Simulation summary

Within vdW-DF3-opt2, Ti8PbGe3 [Imm2] (remark: doubtful: it includes the strain energy of another functional's geometry) is found to have an excess enthalpy over a mechanical mixture of P63/mmc Ti2Ge and P63/mmc Ti2Pb of 22.73 meV atom⁻¹.